DFT results

With GFN1-xTB (tight binding), we obtain for ordered Ge0.4Si0.6 [#166] a unit-cell volume (hexagonal axes, 30 atoms) of 683.5 Å³ and a volume per atom of 22.78 Å³.

Calculations on Ti5Al [#189] with PET-MAD-S 1.6 (machine-learned potential) yield a conventional cell volume (6 atoms) of 101.7 Å³.

Calculations on Ni3Sn [#225] with SevenNet-l3i5 (machine-learned potential) yield a volume of the conventional unit cell of 207.7 Å³ and a number of atoms in the cell of 16.

Calculations on Ta3In3Al2 [#189] with DFT-LDA yield a conventional cell volume (Z = 1) of 144.0 Å³ and a volume per atom of 18.00 Å³.

Calculations on Ti4B2PSe [P-6m2] with DFT (PBEsol) yield a unit cell volume (Z = 1) of 107.7 Å³.

Calculations on V9Fe3Ga4 [Pm] with r2SCAN meta-GGA yield a volume of the unit cell (16 atoms) of 207.5 Å³.

Calculations on Na2Cs [#194] with PET-OMAD-S (machine-learned potential) yield a unit cell volume of 645.9 Å³ and a number of atoms in the cell of 12.

Calculations on Cs2UI6 [Fm-3m] with PET-OMat-S (machine-learned potential) yield a volume of the unit cell (36 atoms) of 1833 Å³.

With DFT (PBEsol), we obtain for ScNbC2 [P4/mmm] a cell volume of 45.49 Å³ and a number of atoms in the cell of 4.

Calculations on LiSi2As3 [#44] with HSE06 hybrid DFT yield a volume of the conventional unit cell (Z = 2) of 257.2 Å³ and a volume per atom of 21.44 Å³.

With PET-MAD-S 1.6+D3(BJ) (machine-learned potential), we obtain for CaMgBiI [#166] a cell volume (hexagonal axes, Z = 6) of 814.5 Å³.

With r2SCAN meta-GGA, we obtain for Zn2Hg2STe3 [#160] a unit cell volume (hexagonal axes) of 708.8 Å³ and a number of atoms in the cell of 24.

With DFT (PBE), we obtain for HfGe3Si2N8 [Pm] a unit-cell volume of 177.5 Å³, a number of formula units Z of 1 and a volume per atom of 12.68 Å³.

Calculations on rhombohedral Sb [R-3m] with r2SCAN meta-GGA yield a cell volume V (hexagonal axes) of 189.5 Å³ and a number of atoms in the cell of 6.

With r2SCAN+U, we obtain for Na2CoGaO4 [R-3m] a conventional cell volume (hexagonal axes) of 233.8 Å³, a number of formula units Z of 3 and a volume per atom of 9.740 Å³.

Calculations on TiNbCo6 [#187] with r2SCAN meta-GGA yield a cell volume of 91.44 Å³, a number of formula units Z of 1 and a volume per atom of 11.43 Å³.

Calculations on Fr2LiPuI6 [#225] with r2SCAN+U yield a unit cell volume of 1806 Å³, a number of atoms in the cell of 40 and a volume per atom of 45.16 Å³.

Calculations on AuInO2 [#166] with r2SCANh yield a unit-cell volume (hexagonal axes) of 175.6 Å³ and a number of atoms in the cell of 12.

With DFT (PBEsol), we obtain for CuCNSe [R3m] a unit cell volume (hexagonal axes, 12 atoms) of 229.8 Å³.

With r2SCAN meta-GGA, we obtain for Na4Zr2Si3O12 [#167] a unit cell volume (hexagonal axes, 126 atoms) of 1620 Å³ and a volume per atom of 12.86 Å³.

With r2SCANh, we obtain for FrRbAg2Te2 [#164] a volume of the conventional unit cell (6 atoms) of 220.0 Å³.

With r2SCAN+rVV10, we obtain for Zr11Te8 [#10] a volume of the unit cell of 456.4 Å³, a number of atoms in the cell of 19 and a volume per atom of 24.02 Å³.

With r2SCAN meta-GGA, we obtain for TaCoSn [#189] a unit-cell volume of 145.0 Å³ and a number of formula units Z of 3.

With DFT (PBE), we obtain for ordered NiGe0.25Si0.75 [#146] a cell volume (hexagonal axes, 24 atoms) of 287.5 Å³ and a volume per atom of 11.98 Å³.